DFT results

Within PBEsol, LiV4TlC42S8 (P3) (remark: the magnetic order is undecided) is found to have a total magnetic moment per formula unit of 2.27 μB.
Within PBEsol+SOC, MnFe2Pt (I4/mmm) (remark: not the ground state) is found to have a total magnetic moment per formula unit of 8.61 μB.